crystal	symmetry	functional	remark	result
Al3CoY3Si2	P-62m	r²SCAN	metallic, and in good metals electrons carry most of the heat	electronic part of the thermal conductivity at room temperature derived from the electrical resistivity via the W–F law 21 W m-1 K-1; bulk/shear modulus ratio 1.28; longitudinal elastic wave velocity (vl) 6.73 km s⁻¹; transverse sound velocity 4.16 km s⁻¹; average elastic wave velocity vm 4.59 km s⁻¹; ΘD 514 K; minimum lattice thermal conductivity κ_min 1.2 W m-1 K-1
Ti4C2SbAs	P-6m2	r²SCAN	metallic, and in good metals electrons carry most of the heat	Wiedemann–Franz estimate of the electron thermal conductivity in PBEsol at room temperature 25 W m-1 K-1; bulk/shear modulus ratio 1.85; longitudinal elastic wave velocity (vl) 6.75 km s⁻¹; transverse sound velocity 3.79 km s⁻¹; average elastic wave velocity vm 4.21 km s⁻¹; ΘD 520 K; minimum lattice thermal conductivity κ_min 1.4 W m-1 K-1